DFT results

Crystal  Symmetry  Functional  Result
Al$_{2}$Si$_{2}$SO$_{5}$  Cm  HSE06  volume of the conventional unit cell (20 atoms) 234.7 Å³
CdTiSi$_{2}$O$_{7}$  C2  PBE  volume of the conventional unit cell (Z = 2) 259.2 Å³
PbTiCSn  P3m1  LDA  volume of the conventional unit cell (Z = 3) 246.8 Å³
Sr2PbO4  P21/m  MS-B86bl  volume of the conventional unit cell 275.6 Å³; number of formula units Z 2; volume per atom 19.69 Å³
Ta8V  I4/mmm  SevenNet-l3i5 (machine-learned potential)  volume of the conventional unit cell (18 atoms) 321.9 Å³
Zn$_{11}$Fe$_{2}$O$_{14}$  R3m  r²SCAN+U  volume of the conventional unit cell (hexagonal axes) 938.8 Å³; number of formula units Z 3
anhydrous calcium sulfate  I$\bar{4}$2m  HSE06  volume of the conventional unit cell 152.8 Å³; number of formula units Z 2
SrCa$_{3}$Ge$_{2}$S$_{8}$  C2  r2SCAN  volume of the conventional unit cell 720.8 Å³; number of atoms in the cell 28; volume per atom 25.74 Å³
ThSnPo  P4/nmm  r²SCAN+rVV10  volume of the conventional unit cell (Z = 2) 185.7 Å³
Ba$_{2}$SrNb$_{2}$O$_{8}$  R$\bar{3}$m  PBEsol  volume of the conventional unit cell (hexagonal axes) 647.3 Å³; number of formula units Z 3; volume per atom 16.60 Å³
MnIr2Ge  Fm-3m  r2SCAN  volume of the conventional unit cell (16 atoms) 225.1 Å³; volume per atom 14.07 Å³
TmAgSe$_{2}$  P2$_{1}$2$_{1}$2$_{1}$  PBEsol  volume of the conventional unit cell 374.1 Å³; number of atoms in the cell 16
TiOsAs  P31m  MACE-MPA-0 (machine-learned potential)  volume of the conventional unit cell 137.8 Å³; number of atoms in the cell 9; volume per atom 15.32 Å³
La4Pd2Zn2BC  I4/mmm  r2SCAN  volume of the conventional unit cell 466.9 Å³; number of formula units Z 2
AgSiP  R3m  r2SCAN  volume of the conventional unit cell (hexagonal axes, Z = 3) 186.0 Å³
NbSe3  P21/m  rev-vdW-DF2  volume of the conventional unit cell 519.4 Å³; number of atoms in the cell 24
MgPt$_{2}$Ni  I4/mmm  PBEsol  volume of the conventional unit cell 112.0 Å³; number of formula units Z 2
rock-salt strontium monoxide  -  PBEsol  volume of the conventional unit cell (Z = 4) 134.5 Å³
Ag2NiO2  R-3m  r²SCAN+U  volume of the conventional unit cell (hexagonal axes, Z = 3) 178.7 Å³
Ag$_{8}$Ni  I4/mmm  PBEsol  volume of the conventional unit cell 286.9 Å³; number of atoms in the cell 18; volume per atom 15.94 Å³
GdCoGe$_{3}$  Cmmm  HSE06  volume of the conventional unit cell 365.1 Å³; number of atoms in the cell 20; volume per atom 18.26 Å³
Mg2WSe4  P21/m  r²SCAN+rVV10  volume of the conventional unit cell 1153 Å³; number of atoms in the cell 56
Hf$_{2}$CSn MAX phase  -  r2SCAN  volume of the conventional unit cell (8 atoms) 138.6 Å³
InB$_{4}$PSb$_{4}$  I$\bar{4}$  r2SCAN  volume of the conventional unit cell 382.0 Å³; number of formula units Z 2